Simulation summary

Calculations on C₁₂H₈Ag₂N₈O₆ (space group C2/c, no. 15) with r2SCAN+rVV10 yield an electron density of states mass of 7.8 m_e, an effective density of conduction states at 300 K of 5.4e+20 per cm³, a distance to the next conduction band of 0.00 eV, a hole mass of 7.7 m_e, a hole density of states mass of 5.7 m_e and an effective density of valence states at 300 K of 3.4e+20 per cm³.
Calculations on La₃Y₂NpN₆ (space group C2/m, no. 12) with r2SCAN yield an electrons per atom (filled shells, La 5d) of 1.5, a band centre from the Fermi level (filled shells, La 5d) of -2.75 eV, an electrons per atom (filled shells, La 4f) of 0.2, a band centre from the Fermi level (filled shells, La 4f) of -2.48 eV, an electrons per atom (filled shells, Y 4d) of 1.4 and a band centre from the Fermi level (filled shells, Y 4d) of -2.76 eV.
With r2SCAN+U+rVV10, we obtain for TlMgMnCl₆ (space group P3̄, no. 147) a mean Bader basin volume (Tl) of 25.8 Å³, a mean Bader basin volume (Mg) of 5.5 Å³, a mean Bader basin volume (Mn) of 11.2 Å³ and a mean Bader basin volume (Cl) of 30.2 Å³.
Calculations on Cl on O's site in Sn2(SO4)3 (space group P-1) (site 2i at 0.32 0.39 0.86) with r2SCAN+rVV10 with HSE06 band edges yield a transition level above valence band (+1/-1) of 2.37 eV and a transition level below conduction band (+1/-1) of 2.25 eV.